Computed values

amorphous Ge-Se-As (34 at.% Se and 25 at.% As, balance Ge) by r2SCAN with HSE06's shift (remark: a learned potential made the glass; this method failed a lab check: Tauc gap, between like materials) → computed Tauc gap 0.752 eV
amorphous Al38Y23Si21B18 oxide by r2SCAN with HSE06's shift (remark: a learned potential made the glass) → computed Tauc gap 6.289 eV, refractive index at 633 nm 1.684
amorphous Sb2Te3 by r2SCAN with HSE06's shift (remark: a learned potential made the glass; this method failed a lab check: Tauc gap, between like materials) → computed Tauc gap 0.720 eV
amorphous Se-Te-Ge (38 at.% Te and 22 at.% Ge, balance Se) by r2SCAN with HSE06's shift (remark: a learned potential made the glass; this method failed a lab check: Tauc gap, between like materials) → computed Tauc gap 1.057 eV
amorphous Ta55La25Ti20 oxide by r2SCAN with HSE06's shift (remark: a learned potential made the glass) → computed Tauc gap 4.479 eV, refractive index at 633 nm 2.124
amorphous lithium aluminum silicon oxide (Li0.35Al0.34Si0.31O1.305) by r2SCAN with HSE06's shift (remark: a learned potential made the glass) → computed Tauc gap 6.164 eV, refractive index at 633 nm 1.581
amorphous Se-S-Ge (35 at.% S and 26 at.% Ge, balance Se) by r2SCAN with HSE06's shift (remark: a learned potential made the glass; this method failed a lab check: Tauc gap, between like materials) → computed Tauc gap 2.085 eV
amorphous zirconium aluminum oxide (Zr0.63Al0.37O1.815) by r2SCAN with HSE06's shift (remark: a learned potential made the glass) → computed Tauc gap 5.350 eV, refractive index at 633 nm 2.020
amorphous Te-Ge-Si (29 at.% Ge and 28 at.% Si, balance Te) by r2SCAN with HSE06's shift (remark: a learned potential made the glass; this method failed a lab check: Tauc gap, between like materials) → computed Tauc gap 0.790 eV
amorphous Te-Ge-As-Se (31 at.% Ge, 12 at.% As and 10 at.% Se, balance Te) by r2SCAN with HSE06's shift (remark: a learned potential made the glass; this method failed a lab check: Tauc gap, between like materials) → computed Tauc gap 0.643 eV
amorphous SiBaON (37.6 at.% Si, 3.3 at.% Ba, 20.1 at.% O and 39 at.% N) by r2SCAN with HSE06's shift (remark: a learned potential made the glass) → computed Tauc gap 4.721 eV, refractive index at 633 nm 1.840